Simulation summary

compound; space group; theory; valence-band separation E_v1 − E_v2 [eV]
Au3Rb5O2; Pbam; r²SCAN+rVV10; 0.00
MoSrBa2O6; C2/m; r2SCAN; 0.14
C10H14N2O8P2Zn2; P21/c; r²SCAN+rVV10; 0.00
C11H12Cl2N6O; P-1; r²SCAN+rVV10; 0.00
ZnCaO2; Pna21; r2SCAN; 0.00
C10H5ClF2N2OS; P-1; r²SCAN+rVV10; 0.36
Cs3As; P63cm; r²SCAN+rVV10; 0.00
YAs3S6; P21/m; r²SCAN+rVV10; 0.27
Ga2SeS2; Cc; r2SCAN; 0.34
AgLiPo; F-43m; r²SCAN+rVV10; 0.00
C13H16O5; C2; r²SCAN+rVV10; 0.08
MgCs2SiS4; Fddd; r²SCAN+rVV10; 0.00
Nb2Rb5S4Br9; Immm; r²SCAN+rVV10; 0.76
RbFrS2; Imm2; r²SCAN+rVV10; 0.25
TiBa7N6; Pbcn; r2SCAN; 0.00
NaK2Sb; P63/mmc; r²SCAN+rVV10; 0.00
WLi4O5; P-1; r2SCAN; 0.03
MgSmCsTe3; Cmcm; r²SCAN+rVV10; 0.00
Cs8HBr4Cl3; R-3m; r²SCAN+rVV10; 1.72
KBeAs; Pnma; r2SCAN; 0.00
PbBa3Br4F4; P4mm; r²SCAN+rVV10; 0.00
Pt3Nb2S8; Pbam; r2SCAN; 0.00
USc2Mg3N6; C2/m; r2SCAN; 0.14
K2HfTe3O12; R-3m; r2SCAN; 0.00
SnTi3Y4O14; R-3m; r2SCAN; 0.00
NaY(NH2)4; Cc; r2SCAN; 0.02
MgYLiCl6; P-31c; r2SCAN; 0.04
Sc4Sr3O9; R3; r2SCAN; 0.03
C13H16AgBrN2; P-1; r²SCAN+rVV10; 0.44
Al2ScB28; P1; r2SCAN; 0.77
Cu2Ba3Cs2Sb2S10; C2/m; r²SCAN+rVV10; 0.16
BaSrBiInO6; P42/nnm; r2SCAN; 0.00